First-principles data

With PBEsol+DMFT, we obtain for a (010)-oriented slab of PdNb3 (approx. thickness: 9 Å, orientation: {110} (parent cubic basis)) a Sommerfeld coefficient of 11.672 mJ/(mol K²).
Calculations on ZnAgPS4 in #82 with r²SCAN yield an entropy of lattice vibrations at 50 K of 32.2 J/(mol K), an entropy of lattice vibrations at 100 K of 79.1 J/(mol K), an entropy of lattice vibrations at 200 K of 156.8 J/(mol K), an entropy of lattice vibrations at 298 K of 214.2 J/(mol K), an entropy of lattice vibrations at 600 K of 326.9 J/(mol K) and an entropy of lattice vibrations at 1000 K of 414.4 J/(mol K).
Calculations on TiZr3N4 in #25 with PBEsol+DMFT yield a Sommerfeld coefficient of 5.776 mJ/(mol K²).
Calculations on A-site-ordered perovskite Mn4Cu3YO12 with r²SCAN yield an energy above hull (E_hull) of 4 meV per atom, an E_coh of 5.06 eV/atom, a density of states at the Fermi level of 0.20 per eV per atom, an unrenormalized Sommerfeld coefficient γ_0 of 9.6 mJ/(mol K²) and a mass per unit volume of 6.07 g/cc.